Computed values

r2SCAN predicts that YBe2C2 [P-3m1] has a net magnetic moment of 0.00 μB/atom.